Calculated properties

Within DFT-HSE06, Br2CeSe2 (P-1) is found to have a computed E_gap of 1.47 eV.
Within HSEsol, NiGaO3 (P63/mmc) (+0.5% biaxial strain in the (11-20) plane) is found to have a net magnetization of 0.20 Bohr magnetons per atom.
Within DFT-r2SCAN, CrZn12 (I4/mmm) is found to have a ΔE_f of 0.04 eV per atom.
Within rSCAN, AuSiTa2 (P4/mmm) is found to have an average volume per atom of 16.2 Å³/atom.
Experimentally, BeH2O2 (P212121) has a cohesive energy of 517.98 kcal/mol (single crystal, atomization enthalpy at 298.15 K) and a density of 1.9 g/cm³ (298 K). Within DFT-r2SCAN, BeH2O2 (P212121) is found to have a hull distance of 0.0 meV atom⁻¹, a cohesion energy of 4.66 eV per atom and a D_calc of 1.97 g cm⁻³.
In experiments on NbS2 (phase not stated), the band gap is 0 eV (a metal, no gap). Within r2SCAN+rVV10, NbS2 (P-6m2) is found to have a computed E_gap of 0.00 eV.
Ba2OSe (P4/nmm) was studied in r2SCAN+rVV10, where its Ba 5p orbital occupancy per atom equals 5.9, its band center ε_5p − E_VBM of occupied Ba states equals -11.51 eV, its O 2p orbital occupancy per atom equals 5.4, its band center ε_2p − E_VBM of occupied O states equals -1.30 eV, its Se 4p orbital occupancy per atom equals 5.4 and its band center ε_4p − E_VBM of occupied Se states equals -0.73 eV.
CsTaWO6 (P4122) (pair: Ta W) was studied in a learned potential, where its ML-potential energy change for the most favourable interchange of two atoms (ML-relaxed cells, not DFT-relaxed) equals -0.06 eV and its MLIP energy of the most stable alternative ordering relative to the crystal (smallest cells, or any cell if clearly below the crystal, relaxed with the MLIP but not DFT) equals -4 meV atom⁻¹.
Within DFT-r2SCAN, CrH8Mg2Pu (P-3m1) is found to have a magnitude of the Pu spin magnetic moment with spin-orbit coupling of 4.38 μB, a magnitude of the Cr spin magnetic moment with spin-orbit coupling of 0.94 μB and a spin contribution to the total magnetic moment with SOC of 3.84 μB per formula unit.
Ag2BaSe2 (C2/c) was studied in r2SCAN+rVV10, where its electron DOS mass m_de equals 0.30 m₀, its effective density of states in the conduction band at 300 K equals 4e+18 per cm³, its CB1–CB2 separation equals 0.82 eV, its hole effective mass equals 1.0 m₀, its m_dh* equals 2.1 m₀ and its N_V (300 K) equals 7.4e+19 per cm³.
Ca2F6Ti (I4/mmm) was studied in r2SCAN+U (remark: the magnetic order is undecided), where its maximum on-site magnetic moment equals 1.50 μB, its magnetisation μ_0M equals 0.20 T and its magnetic energy difference ΔE = E_other − E_FM (lowest-energy other order) equals 0.0 meV per magnetic atom.
Within r2SCAN+U, BiCoO5P (P21/c) (at 300 kelvin) is found to have a phonon frequency at 50% of cumulative κ_lat (grain size 100 nm) of 48 cm^-1 and a phonon frequency at 90% of cumulative κ_lat (grain size 100 nm) of 227 cm^-1.
Within DFT-r2SCAN, the (010) facet of Ca3S5Zn2 (Pmn21) is found to have an E_surf of 0.48 J/m².
Within DFT-r2SCAN, Ta6Zn7 (R-3m) is found to have a volume-normalised absorption cross-section of a small spherical particle in water over 400–700 nm of 14 μm²/μm³ and a volume-normalised absorption cross-section of a small spherical particle in water over 700–1350 nm of 4.4 μm²/μm³.
Ni2Si2TaTi (Amm2) was studied in MACE-MPA-0 (machine-learned potential) (remark: doubtful: it relaxed to a cell whose proportions differ from the given one's by over 8%), where its average volume per atom equals 13.6 Å³/atom.
Within DFT-HSE06, Cl3FSn2 (C2/m) is found to have a computed minimum direct band gap of 3.48 eV, a computed E_g^SOC of 3.24 eV and a computed minimum vertical band gap in the presence of SOC of 3.45 eV.
CoCs2F5 (P4/mmm) was studied in DFT-HSE06, where its average volume per atom equals 22.1 Å³/atom.
Within DFT-HSE06, Ca3Mn2W2O12 (P1) is found to have a maximum absolute site-projected moment within Mn spheres of 3.28 μB.
P63/mmc MoTe2(0001) on I4/mmm Ba2ZnN2(001) was studied in r2SCAN+rVV10, where its interfacial work of separation equals 0.605 J/m², its shortest interfacial contact distance equals 3.64 Å and its interface dipole Δ equals 2.65 eV.
Within DFT-r2SCAN, La2CoCuC (P4/mmm) is found to have a volume-normalised absorption cross-section of a small spherical particle in water over 400–700 nm of 20 μm²/μm³ and a volume-normalised absorption cross-section of a small spherical particle in water over 700–1350 nm of 6.6 μm²/μm³.
Within DFT-r2SCAN, CoGa6O (P-4) is found to have an average volume per atom of 15.8 Å³/atom.
Within r2SCAN+rVV10 with HSE06 band edges, O on As's site in Ca3AsCl3 (Pm-3m) (in the growth that favours it most) is found to have a formation energy (E_F = E_g/2) of 1.25 eV.
Within HISS, a neutral Se vacancy (site 1 of 4) in a sheet of Sn3GeS4Se4 (36-atom cell) is found to have an E_vac − E_CBM of 4.96 eV.
R-3m KTbS2(10-14) on Fm-3m Mg2Sn(111), fit 2 was studied in r2SCAN+rVV10 with HSE06 band edges (remark: 4f levels left out), where its valence band offset (film relative to the substrate) equals -2.97 eV and its conduction band offset (film relative to the substrate) equals 0.128 eV.